a learned potential (on structures that it relaxed and DFT didn't) predicts that BaO2Sr in R-3m (ion: O, by: vacancy, directions: 1) has a MLIP migration energy for vacancy-mediated O diffusion along the most favorable pathway of 1.20 eV.